Simulation summary

| Crystal | Symmetry | Theory | n (E ∥ b, λ = 589 nm) | Refractive index (589 nm, nearly ⊥ bc plane) | n(589 nm) at 4° from c |
|---|---|---|---|---|---|
| LiRuF<sub>5</sub> (lithium ruthenium fluoride) | #15 | r2SCAN shifted to the HSE06 gap | 1.66 | 1.71 | 1.85 |